Simulation summary

With r²SCAN, we obtain for Ga2TiO5 (space group Pnma) a net magnetic moment of 0.00 μB/formula unit.
With r²SCAN, we obtain for InV4AlO8 (indium vanadium aluminum oxide) (space group C2/m) a net magnetic moment of 0.00 μB/formula unit.
With r2SCAN+U, we obtain for nickel orthosilicate olivine a net magnetic moment of 0.00 μB/formula unit.
With r²SCAN, we obtain for intermetallic Fe3Os2 (space group R-3m) a net magnetic moment of 2.59 μB/formula unit.